Simulation summary

HSE06 predicts that Hf<sub>2</sub>NbSb [No. 40] (remark: doubtful: it includes the strain energy of another functional's geometry) has a ΔE<sub>f</sub> of -0.31 eV atom⁻¹.